r2SCAN run on WRh5Ga4 (#123) finished: R(450 nm) = 49 %, R(550 nm) = 51 %, R(633 nm) = 55 %, R(650 nm) = 56 %
r2SCAN run on Y4GaN3 (#194) finished: R(450 nm) = 29 %, R(550 nm) = 29 %, R(633 nm) = 35 %, R(650 nm) = 36 %
r2SCAN run on PdPt4Cu (#123) finished: R(450 nm) = 67 %, R(550 nm) = 73 %, R(633 nm) = 76 %, R(650 nm) = 76 %
r2SCAN run on YNiPdGe2 (#119) finished: R(450 nm) = 45 %, R(550 nm) = 40 %, R(633 nm) = 44 %, R(650 nm) = 46 %
r2SCAN run on Hf3Zr2NbN6 (C2/m) finished: R(450 nm) = 73 %, R(550 nm) = 82 %, R(633 nm) = 85 %, R(650 nm) = 85 %
r2SCAN run on Heusler UNi2In finished: R(450 nm) = 47 %, R(550 nm) = 54 %, R(633 nm) = 52 %, R(650 nm) = 52 %
r2SCAN run on CaRhAs2 (#63) finished: R(450 nm) = 43 %, R(550 nm) = 46 %, R(633 nm) = 48 %, R(650 nm) = 49 %
r2SCAN run on Ta4GeSi (#124) finished: R(450 nm) = 51 %, R(550 nm) = 51 %, R(633 nm) = 50 %, R(650 nm) = 50 %